DFT results

crystal & symmetry & functional & DOS at the Fermi level [per eV per atom] \\
\hline
TiFe6P4 & P-6m2 & r2SCAN & 0.24 \\
Y2Ni6Ge3 & P-62m & r2SCAN & 0.59 \\
Y2IrZn16 & R3m & r2SCAN & 0.40 \\
La4RuN & C2/m & r²SCAN+rVV10 & 0.67 \\
Ni13Zn3 & Amm2 & r2SCAN & 1.02 \\
ScRuSn2 & I4/mmm & r2SCAN & 0.39 \\
MgPd15Cu4 & P4/mmm & r2SCAN & 1.06 \\
SrCa2Ge6 & P6/mmm & r2SCAN & 0.41 \\
TiMnCu4In2 & P4/mmm & r2SCAN & 0.40 \\
Cu3CoS4 & I-42m & r2SCAN & 0.75 \\
Ba3AgSn & P21/m & r2SCAN & 0.43 \\
Y4Bi3Sb & P2/c & r²SCAN+rVV10 & 0.11 \\
SrCaSn6 & R-3m & r2SCAN & 0.41 \\
Ag2Au5Zn3 & C2/c & r2SCAN & 0.25 \\
La2Rh4AlGe3 & P-4m2 & r2SCAN & 0.76 \\
Y2Rh2Al & Immm & r2SCAN & 0.50 \\